First-principles data

crystal  symmetry  system  functional  calculated band gap Eg [eV]
trigonal PtRbO₆I  No. 149  on the lattice of KPtO6I  HSE06  3.86